Computed values

MgTaPt6 in P4/mmm / r2SCAN / unit cell volume 123.0 Å³ / number of atoms in the cell 8
Mg3Zn3S5Se in P3m1 / PBEsol / unit cell volume (Z = 1) 256.7 Å³